Computed values

crystal	space group	functional	remark	result
Be2SeS	P-4m2	r2SCAN meta-GGA	signs depend on the cell's orientation	second-harmonic coefficient (d31) 3.15 pm/V
SrAsO3	P1	r2SCAN meta-GGA	signs depend on the cell's orientation	second-harmonic coefficient (d23) -0.53 pm/V; second-harmonic coefficient (d16) -0.22 pm/V; second-harmonic coefficient (d11) 0.19 pm/V; second-harmonic coefficient (d32) 0.07 pm/V
Ag2B2SeS3	C2	r2SCAN meta-GGA	signs depend on the cell's orientation	second-harmonic coefficient (d23) 23.1 pm/V; second-harmonic coefficient (d16) -10.5 pm/V; second-harmonic coefficient (d14) 8.79 pm/V; second-harmonic coefficient (d22) 7.73 pm/V
RbCu2TaSe4	Ama2	r2SCAN meta-GGA	signs depend on the cell's orientation	second-harmonic coefficient (d31) 10.4 pm/V; second-harmonic coefficient (d32) -8.67 pm/V; second-harmonic coefficient (d33) -2.83 pm/V
ZrIrSb	F-43m	r2SCAN meta-GGA	signs depend on the cell's orientation	second-harmonic coefficient (d14) -53.2 pm/V
Sr4Sn4O11	P1	r2SCAN meta-GGA	signs depend on the cell's orientation	second-harmonic coefficient (d12) 60.3 pm/V; second-harmonic coefficient (d16) -37.5 pm/V; second-harmonic coefficient (d22) 30.4 pm/V; second-harmonic coefficient (d11) -9.60 pm/V; second-harmonic coefficient (d33) -9.60 pm/V; second-harmonic coefficient (d31) -5.21 pm/V
Se2S	C2	r2SCAN meta-GGA	signs depend on the cell's orientation	second-harmonic coefficient (d16) -122 pm/V; second-harmonic coefficient (d22) 44.8 pm/V; second-harmonic coefficient (d23) -27.8 pm/V; second-harmonic coefficient (d14) -9.17 pm/V